Simulation summary

* AuAgIn6 (space group R-3m): PBE unit-cell volume (hexagonal axes, 24 atoms) 626.9 Å³, volume per atom 26.12 Å³
* triclinic K2IF5 (space group P-1): r2SCAN unit-cell volume 155.8 Å³, number of formula units Z 1
* tetragonal BaCaCo2Si2 (space group P4mm): OFR2 unit-cell volume 131.7 Å³, number of formula units Z 1, volume per atom 21.95 Å³
* orthorhombic CaSn4Te5 (space group Imm2): r²SCAN+rVV10 unit-cell volume 638.8 Å³, number of formula units Z 2, volume per atom 31.94 Å³
* tetragonal SrAu4Ga8Si (space group P4mm): r2SCAN unit-cell volume (Z = 1) 272.0 Å³
* monoclinic yttrium niobate (space group P2_1): MACE-MPA-0 (machine-learned potential) unit-cell volume 150.4 Å³, number of formula units Z 2, volume per atom 12.53 Å³
* orthorhombic Mn5ZnN2 (space group Cmmm): r2SCAN unit-cell volume 191.4 Å³, number of formula units Z 2
* hexagonal MgSc2SnO6 (space group P-6m2): HSE06 unit-cell volume 119.9 Å³, number of formula units Z 1
* rhombohedral KFeS3 (space group R-3m): r2SCAN unit-cell volume (hexagonal axes, 30 atoms) 642.0 Å³
* α-quartz silica (space group P3_121): PBE unit-cell volume 120.1 Å³, number of atoms in the cell 9, volume per atom 13.34 Å³
* orthorhombic ScMnIn (space group Imma): r2SCAN unit-cell volume (Z = 4) 243.7 Å³
* Mo2SiGe3 (space group Pm): PBEsol unit-cell volume 181.2 Å³, number of atoms in the cell 12, volume per atom 15.10 Å³